First-principles data

According to r²SCAN+D4+SOC, Li2CaAg2P2 in R-3m has a cell volume (hexagonal axes, Z = 3) of 361.7 Å³. At the PBEsol level, BaPb2As2 in P-3m1 shows a cell volume of 158.2 Å³, a number of formula units Z of 1 and a volume per atom of 31.64 Å³. According to HSE06, zinc-blende GeC has a cell volume (8 atoms) of 94.88 Å³. According to PBEsol, Pb2SnS2Se in C2 has a cell volume (12 atoms) of 310.2 Å³. At the PBEsol level, Be2Si2SbAs3 in C2 shows a cell volume of 321.6 Å³, a number of atoms in the cell of 16 and a volume per atom of 20.10 Å³. At the PBE level, MnFe6Ga6 in Immm shows a cell volume (26 atoms) of 358.5 Å³. At the PBEsol level, BaSrPb2Se4 in P2/m shows a cell volume of 244.5 Å³, a number of formula units Z of 1 and a volume per atom of 30.57 Å³. At the PBEsol level, IrCo4Rh2 in R3m shows a cell volume (hexagonal axes, Z = 3) of 253.9 Å³ and a volume per atom of 12.09 Å³. According to rVV10, Au2Al2SeS3 in Pm has a cell volume of 189.5 Å³, a number of formula units Z of 1 and a volume per atom of 23.69 Å³. According to PBEsol, InGa2Bi3 in I-4m2 has a cell volume (Z = 2) of 405.1 Å³ and a volume per atom of 33.76 Å³. At the PET-OMat-S (machine-learned potential) level, B5P3AsSb in R3m shows a cell volume (hexagonal axes) of 404.7 Å³, a number of atoms in the cell of 30 and a volume per atom of 13.49 Å³. According to PBEsol, Pd6Cu2Ge in P-62m has a cell volume of 125.1 Å³ and a number of atoms in the cell of 9. According to PBE, ScNbO4 in P-4m2 has a cell volume of 65.03 Å³ and a number of atoms in the cell of 6. At the HSEsol level, LaOBr in P4/nmm shows a cell volume of 124.7 Å³, a number of atoms in the cell of 6 and a volume per atom of 20.78 Å³. According to CHGNet 0.3.0 (machine-learned potential), BaV2F6 in P-31m (remark: not the ground state) has a cell volume (9 atoms) of 152.7 Å³. At the SCAN+rVV10 level, Pd2AuIn in P4/mmm shows a cell volume (4 atoms) of 64.89 Å³. According to r²SCAN+rVV10, BaNiS3 in P63/mmc has a cell volume (Z = 2) of 212.4 Å³. According to PET-OMAD-S (machine-learned potential), Pt3Pd4NiSi8 in Pm has a cell volume of 229.5 Å³ and a number of atoms in the cell of 16. At the rev-vdW-DF2 level, BN in Fmm2 shows a cell volume (Z = 4) of 72.11 Å³. According to r2SCAN, Zr3Sb in Cmcm has a cell volume (Z = 4) of 367.0 Å³ and a volume per atom of 22.94 Å³. According to HSE06, SnS2 in Pnnm has a cell volume (6 atoms) of 159.5 Å³. According to PBE, trigonal BaSi2 in P-3m1 has a cell volume (3 atoms) of 76.52 Å³. At the SevenNet-0 (machine-learned potential) level, PbSrNb2O6 in P4/mmm shows a cell volume of 137.2 Å³ and a number of atoms in the cell of 10. At the r2SCAN level, ScNbPd6 in P4/mmm shows a cell volume of 123.5 Å³, a number of atoms in the cell of 8 and a volume per atom of 15.44 Å³.